DFT results

[DFT-HSE06] rock-salt magnesium oxide, substitutional In impurity at the Mg site (remark: further charges may be stable): ε(1+/0) − E_v = 5.85 eV, E_c − ε(1+/0) = 0.69 eV, ε(0/1-) − E_v = 5.86 eV, E_c − ε(0/1-) = 0.68 eV
[DFT-HSE06] As2CaEuGe [Cm]: net spin moment = 1.40 μB/atom
[DFT-r2SCAN] NiOSZn [P6_3mc]: distance to the convex hull = 264 meV atom⁻¹, cohesion energy = 3.79 eV atom⁻¹, ρ_calc = 5.22 g cm⁻³
[SCAN+rVV10] Sb3Te2 [R-3m]: near-Fermi-level density of states (DOS, window half-width ≈ 0.4 eV) = 0.502 states/eV per atom
[DFT-r2SCAN] ordered In0.3Ga0.7 [C2/m]: elastic constant C44 = 5.9 GPa, elastic constant C55 = 2.7 GPa, elastic constant C66 = 20.4 GPa, elastic constant C15 = 0.1 GPa, elastic constant C25 = -4.0 GPa, elastic constant C35 = 7.2 GPa
[DFT-r2SCAN] Ba2O5RbSb [Immm]: size of the Ba NMR quadrupolar coupling C_Q = 57.4 MHz, highest nuclear quadrupole resonance frequency of barium = 32.2 MHz, V_zz(Sb) = 17.5 ×10²¹ V/m², η_Q(Sb) = 0.29, size of the Sb NMR quadrupolar coupling C_Q = 229 MHz, highest nuclear quadrupole resonance frequency of antimony = 67.7 MHz
[r2SCAN+rVV10] tetragonal InGaAs2(100) [zincblende (110)] with a tetragonal Pt2Si(100) overlayer (remark: this method failed a lab check: work of separation): ideal work of separation = 1.66 J/m²
[r2SCAN+rVV10] chalcopyrite In0.5Ga0.5Sb, calculated at 600 K: κ_L along a = 6.0 W/m-K, LTC along the b-axis = 6.0 W/m-K, κ_L along c = 5.5 W/m-K
[r2SCAN+rVV10] CuMoS2 [P21/c]: net spin moment = 0.00 μB/atom
[r2SCAN+U] Sr4Nb3VO12 [Im-3m]: orbital-resolved DOS at E_F for Sr 4d (eV⁻¹ per Sr atom) = 0.024, orbital-resolved DOS at E_F for Nb 4d (eV⁻¹ per Nb atom) = 0.69, orbital-resolved DOS at E_F for V 3d (eV⁻¹ per V atom) = 0.10, orbital-resolved DOS at E_F for O 2p (eV⁻¹ per O atom) = 0.036
[DFT-r2SCAN] InNbZr2 [P4/mmm]: wavelength of the dip in reflectivity = 620 nm, dip reflectivity R_dip = 46 %
[HSE06+D3(BJ)] BFS [P3m1], keeping the BSeF lattice: computed direct gap E_g,dir = 5.354 eV